First-principles data

[SevenNet-0 (machine-learned potential)] CuAlSi2O6 (R32): unit cell volume (hexagonal axes, Z = 3) = 260.6 Å³
[DFT-PBEsol] LaAgSb2 (P4/nmm): unit cell volume = 204.3 Å³, number of formula units Z = 2